Within r2SCAN+D3(BJ), Sr3Ca4Zn (P4/mmm) is found to have a near-Fermi-level density of states (DOS, window half-width ≈ 0.2 eV) of 1.146 states/eV per atom. Pd₈TeSe (C2, #5) was studied in PBEsol, where its near-Fermi-level density of states (DOS, window half-width ≈ 0.2 eV) equals 0.691 states/eV per atom. Within LDA, Ti₂SnS₅Se (P3m1, #156) is found to have a near-Fermi-level density of states (DOS, window half-width ≈ 0.2 eV) of 0.142 states/eV per atom. intermetallic Zr₂CoRh (P4/mmm, #123) was studied in AM05, where its near-Fermi-level density of states (DOS, window half-width ≈ 0.2 eV) equals 1.042 states/eV per atom, its mean Fermi speed equals 3.974 10⁵ m/s and its largest atomic spin magnetic moment equals 0.000 μ_B. Sr₂AgAuCu₂Si₄ (C222, #21) was studied in PBEsol+SOC, where its near-Fermi-level density of states (DOS, window half-width ≈ 0.2 eV) equals 0.313 states/eV per atom. intermetallic Pt₇Cu (Fm3̄m, #225) (pressure: 5 GPa) was studied in vdW-DF-cx, where its near-Fermi-level density of states (DOS, window half-width ≈ 0.2 eV) equals 1.199 states/eV per atom. Ge₂S₂SeTe (Pm, #6) (+1.5% (100) biaxial strain) was studied in LDA, where its near-Fermi-level density of states (DOS, window half-width ≈ 0.2 eV) equals 0.278 states/eV per atom. Within LDA, MoNi2Al (P63/mmc) is found to have a near-Fermi-level density of states (DOS, window half-width ≈ 0.2 eV) of 0.920 states/eV per atom. Within r2SCAN, the calcium copper iron germanide CaCuFeGe₂ (I4̄m2, #119) (remark: not the ground state) is found to have a near-Fermi-level density of states (DOS, window half-width ≈ 0.2 eV) of 0.544 states/eV per atom, a DOS spin polarization near E_F of -40.25 % and a largest atomic spin magnetic moment of 2.828 μ_B. Within PBEsol, PbSi₃CGe₃ (Pmm2, #25) (under biaxial strain of +3.6% in the (100) plane, other dimensions fixed) is found to have a near-Fermi-level density of states (DOS, window half-width ≈ 0.2 eV) of 0.045 states/eV per atom, an E(ε) − E(0) of 29.92 meV per atom and a mean in-plane stress σ_∥ (positive = tensile) of 5.997 GPa. Within r2SCAN+rVV10, the titanium germanide Ti₅Ge (P6̄2m, #189) is found to have a near-Fermi-level density of states (DOS, window half-width ≈ 0.2 eV) of 1.067 states/eV per atom. intermetallic Ca₂Rh₃Cd (R3̄m, #166) (in the unit cell of Ca₂Rh₃Zn) was studied in r2SCAN, where its near-Fermi-level density of states (DOS, window half-width ≈ 0.2 eV) equals 0.605 states/eV per atom.